Crystal & Space group & Case & Theory & Result \\
\hline
Hf6VSb2 & P-62m & - & DFT-r2SCAN & total DOS at the Fermi energy calculated with SOC 0.63 per eV per atom \\
tetragonal zirconium copper silicide (ZrCuSi) & P4/nmm & - & DFT-r2SCAN & C$_{11}$ 261 GPa; C$_{12}$ 95.6 GPa; C$_{13}$ 101 GPa; C$_{33}$ 269 GPa; C$_{44}$ 98.6 GPa; C$_{66}$ 134 GPa \\
rhombohedral MoTeO$_6$ & R$\bar{3}$ & electrons & HSE06+SOC & S (300 K, doping 1e+18 cm⁻³) -537 μV K⁻¹; S (300 K, doping 1e+19 cm⁻³) -340 μV K⁻¹; S (300 K, doping 1e+20 cm⁻³) -158 μV K⁻¹; S (300 K, doping 1e+21 cm⁻³) -45 μV K⁻¹ \\
Mo2Ru5 & R-3m & (10-11) surface, 9.3 Å film & PET-OMat-S (machine-learned potential) & surface energy per unit area 2.6 J/m^2 \\
hexagonal strontium rhodium silicide (Sr$_2$Rh$_{12}$Si$_7$) & P$\bar{6}$ & - & DFT-r2SCAN & compression modulus 184 GPa \\
cubic Sc-Ru-Al compound Sc$_4$RuAl & F$\bar{4}$3m & - & DFT-r2SCAN & unscreened plasma frequency 1.13 eV; rms electron group velocity at E$_F$ 0.99 ×10⁵ m/s; ρλ 42.2 ×10⁻¹⁶ Ω m² \\
OBr2 & I41/amd & at 0.5 GPa & HSE06+D3(BJ) & calculated minimum direct energy gap 1.641 eV \\
orthorhombic Mg$_2$InSbN$_4$ & Pmn2$_1$ & - & r2SCANh & formation energy -0.4 eV per atom \\
monoclinic cobalt titanium rhodium selenide (CoTiRhSe$_4$) & Cm & - & DFT-PBEsol & total magnetic moment per atom 0.1 μB/atom \\
monoclinic AcMnTeO$_6$ & Cc & - & r2SCAN+U & Curie point 7.6 K; magnetic transition temperature from mean-field theory (MFT) 10 K; T$_{CW}$ 10 K; magnon band width 2.1 meV; magnon stiffness constant D 6.0 meV Å²; exchange stiffness 0.08 pJ/m \\
orthorhombic calcium scandium oxide (CaSc$_4$O$_6$) & Cmcm & - & DFT-r2SCAN & spectral reflectance R(λ) at 450 nm 2 %; spectral reflectance R(λ) at 550 nm 34 %; spectral reflectance R(λ) at 633 nm 72 %; spectral reflectance R(λ) at 650 nm 74 % \\
triclinic C$_{26}$H$_{26}$Cl$_4$P$_2$W & P$\bar{1}$ & - & r2SCAN+rVV10 & energy above the hull (EAH) 128 meV/atom; atomization energy per atom 4.91 eV per atom; ρ 1.89 g cm⁻³; formation energy with SOC -0.128 eV per atom \\